Task: estimate the r2SCAN result for Cs3RbCd2O4 (P21).
Answer: cell volume 465.0 Å³ and number of formula units Z 2